DFT results

* CLiN2Rb (space group #13): r2SCAN meta-GGA conduction-band effective mass 0.87 m₀
* BeCdGeTe4 (space group #82): r2SCAN meta-GGA conduction-band effective mass 0.31 m₀
* La4SeS3At4 (space group Cm): HSE06+D3(BJ) conduction-band effective mass 1.02 m₀
* BrCINPSr2 (space group #6), lattice fixed to that of Ba2CPNIBr: HLE17 (remark: doubtful) conduction-band effective mass 2.54 m₀
* La2YCu3O6 (lanthanum yttrium copper oxide) (space group #12): optB86b-vdW (remark: doubtful) conduction-band effective mass 0.77 m₀
* CoNa2O8Se2 (space group #2): r2SCAN+U conduction-band effective mass 0.65 m₀
* Na3U2TaN6 (sodium uranium tantalum nitride) (space group #12): r2SCAN meta-GGA conduction-band effective mass 1.50 m₀
* ordered In0.4Al0.6As0.8Sb0.2 (space group #44): WC conduction-band effective mass 0.05 m₀
* K2YGaCl6 (potassium yttrium gallium chloride) (space group #146): r2SCAN+rVV10 conduction-band effective mass 1.40 m₀
* Al2GeTe (space group I-42d): BEEF-vdW (remark: doubtful) conduction-band effective mass 0.14 m₀
* As2Mg4PRb (space group #123): GGA-PBEsol (remark: doubtful) conduction-band effective mass 0.37 m₀
* GaGePSe (space group #156): r2SCAN+D3(BJ) conduction-band effective mass 0.26 m₀
* Mg5Te4S (space group P3m1): r2SCAN+rVV10 conduction-band effective mass 0.48 m₀
* BaPbMnS3 (barium lead manganese sulfide) (space group #63): r2SCAN+rVV10 conduction-band effective mass 0.86 m₀
* Cd4TaNbO9 (cadmium tantalum niobium oxide) (space group #158): GGA-PBEsol conduction-band effective mass 0.36 m₀
* ordered Sn0.25Ge0.125Si0.625 (space group #111): HISS (remark: doubtful) conduction-band effective mass 0.15 m₀
* NiSeSi (space group #29): r2SCAN meta-GGA conduction-band effective mass 0.81 m₀
* Ba2MnCrO6 (space group C2/m): r2SCAN+U conduction-band effective mass 4.80 m₀
* F4O2Rb2Te (space group #87): r2SCAN meta-GGA conduction-band effective mass 0.88 m₀
* ordered Cs0.5Rb1.5PBr5 (space group #25), at 1 GPa: optB88-vdW (remark: doubtful) conduction-band effective mass 0.60 m₀
* Y3TaS7 (yttrium tantalum sulfide) (space group #63): r2SCAN meta-GGA (remark: doubtful) conduction-band effective mass 0.43 m₀
* Cl6CsSbZn (space group #149): GGA-PBEsol conduction-band effective mass 1.19 m₀
* Rb2UI2Br4 (space group C2/m): r2SCAN+U conduction-band effective mass 7.70 m₀
* Ni2PdPtSi4Ti4 (space group #6), lattice fixed to that of Hf4PdPtNi2Si4: AM05 conduction-band effective mass 1.35 m₀
* barium chromate (BaCrO4) (space group #63): v2-sregTM conduction-band effective mass 1.45 m₀
* BrKO2Te (space group #11): r2SCAN meta-GGA conduction-band effective mass 1.10 m₀
* ordered Y3Sc0.5In0.5N4 (space group #10), -1.6% strain applied along the [100] axis: GGA-PBEsol conduction-band effective mass 0.22 m₀
* Mn3VO6 (space group Cmc21): r2SCAN+U conduction-band effective mass 2.60 m₀
* FH2RbSr (space group #123): r2SCAN meta-GGA conduction-band effective mass 0.50 m₀
* AgZnPO4 (space group P21): r2SCAN meta-GGA conduction-band effective mass 0.45 m₀
* CsCaAs (cesium calcium arsenide) (space group #129): mBEEF conduction-band effective mass 0.27 m₀
* GaNaO6Se2 (space group #62): r2SCAN meta-GGA conduction-band effective mass 0.75 m₀